crystal	space group	method	remark	result
rock-salt CdTe	-	LDA	-	volume of the conventional unit cell (8 atoms) 212.9 Å³; volume per atom 26.62 Å³
Ba1 Ga4 Sr1	Immm	r2SCAN	-	volume of the conventional unit cell 328.3 Å³; number of formula units Z 2; volume per atom 27.36 Å³
F5 Mg1 Ni1	P-1	r2SCAN+U	-	volume of the conventional unit cell 154.7 Å³; number of atoms in the cell 14
Ge1 Zr1	Pnma	SevenNet-l3i5 (machine-learned potential)	-	volume of the conventional unit cell (8 atoms) 153.0 Å³
Br6 K2 Th1	P-31m	HSE06+D3(BJ)	-	volume of the conventional unit cell (9 atoms) 339.3 Å³
Au2 Ba1 Ca2	I4/mmm	SevenNet-0 (machine-learned potential)	-	volume of the conventional unit cell (10 atoms) 326.3 Å³; volume per atom 32.63 Å³
Ge3 Sn1	R3m	SevenNet-l3i5 (machine-learned potential)	-	volume of the conventional unit cell (hexagonal axes) 316.0 Å³; number of atoms in the cell 12; volume per atom 26.33 Å³
C1 Ge1 Si2	P3m1	vdW-DF	-	volume of the conventional unit cell (12 atoms) 196.6 Å³
Sr2LiAgIn4Si2	Amm2	r2SCAN+SOC	-	volume of the conventional unit cell (20 atoms) 481.1 Å³
Cu4 Pd1	P4_2/m	MEAM (force field)	-	volume of the conventional unit cell (Z = 4) 240.3 Å³; volume per atom 12.01 Å³
Fe1 Nb2	I4/mmm	PBEsol	-	volume of the conventional unit cell (6 atoms) 91.17 Å³
Ba1 K3 Nb4 O12	Im-3m	r2SCAN	-	volume of the conventional unit cell 521.2 Å³; number of atoms in the cell 40
Pt1 S1 Sn1	Pmn2_1	r2SCANh	-	volume of the conventional unit cell 119.9 Å³; number of formula units Z 2
beta-GaS	-	rVV10	-	volume of the conventional unit cell (8 atoms) 178.2 Å³; volume per atom 22.27 Å³
Pd7 Pt1 Si4	Pmm2	PBEsol	-	volume of the conventional unit cell (Z = 1) 168.5 Å³
Mo2 O6 V3	C2/m	r2SCAN+U	-	volume of the conventional unit cell (22 atoms) 243.3 Å³
monoclinic LaTaO4	P21/c	PET-OMat-S (machine-learned potential)	-	volume of the conventional unit cell (Z = 4) 334.8 Å³
Be1 Mo2 O16 P4	P-42_1c	r2SCAN+U	-	volume of the conventional unit cell 765.9 Å³; number of formula units Z 2; volume per atom 16.65 Å³
Ag1 Co4	R-3m	MACE-MPA-0 (machine-learned potential)	-	volume of the conventional unit cell (hexagonal axes) 187.2 Å³; number of formula units Z 3
Ni5 S8	F-43m	r2SCAN	-	volume of the conventional unit cell (Z = 4) 825.8 Å³
3R-TaS2	-	optB86b-vdW	-	volume of the conventional unit cell (hexagonal axes) 174.2 Å³; number of atoms in the cell 9
AuGe2	C2/c	r2SCAN	-	volume of the conventional unit cell 269.3 Å³; number of formula units Z 4; volume per atom 22.44 Å³
Ga1 Ge1 K1 S4	I-4	HSE06	-	volume of the conventional unit cell 368.9 Å³; number of atoms in the cell 14
In1 P2 Se6 Tl1	P-1	PBEsol	-	volume of the conventional unit cell 524.4 Å³; number of formula units Z 2
Al2 Hf2 Ir2 Mn1 Ni1	P-4m2	PET-OMat-S (machine-learned potential)	-	volume of the conventional unit cell 119.7 Å³; number of atoms in the cell 8
Cu8 Ge1 Sn1	P422	PBEsol	-	volume of the conventional unit cell 138.5 Å³; number of formula units Z 1
Al4 Ba1 Ca1 O8	Pm	PET-OMat-S (machine-learned potential)	-	volume of the conventional unit cell 163.7 Å³; number of formula units Z 1; volume per atom 11.69 Å³
Al2 Mn1	P4/mmm	PBEsol	-	volume of the conventional unit cell 46.71 Å³; number of atoms in the cell 3
Fe5 Ta1 V4	P4/mmm	r2SCAN	-	volume of the conventional unit cell 130.0 Å³; number of formula units Z 1; volume per atom 13.00 Å³
B2 Fe2 Mg1	I4/mmm	TM	not the ground state	volume of the conventional unit cell (Z = 2) 97.68 Å³; volume per atom 9.768 Å³
In3 Mo1 S2	P-6m2	r2SCAN+rVV10	-	volume of the conventional unit cell (6 atoms) 132.9 Å³; volume per atom 22.15 Å³
Cu1 Na2 Sb1	F-43m	HSE06	-	volume of the conventional unit cell 328.6 Å³; number of atoms in the cell 16